Computed values

RuRh2Pt2 (space group Immm) by r2SCAN => average QTAIM charge of Ru 0.27 e, average QTAIM charge of Rh 0.06 e, average QTAIM charge of Pt -0.19 e
Y2Pt4CuSi3 (space group P-4m2) by r2SCAN => L* 75, a* coordinate in CIELAB color space -1, CIE 1976 b* coordinate 10, chroma C* 10
Ir2RhAl3 (space group Cmmm), -2% biaxial strain in the (001) plane by PBEsol (remark: without LO-TO splitting) => highest phonon wavenumber at q = 0 (without LO–TO splitting) 363 cm⁻¹
orthorhombic Y₂AlSi₂ (space group Immm, no. 71) by r2SCAN => elastic modulus c44 65.5 GPa, elastic modulus c55 87.1 GPa, elastic modulus c66 63.7 GPa